{"compound": "tetragonal Ti-Pd compound Ti3Pd4", "space_group": "I4/mmm", "method": "DFT (PBEsol)", "remark": "without LO-TO splitting", "highest phonon wavenumber at q = 0 (without LO–TO splitting) [cm-1]": 268}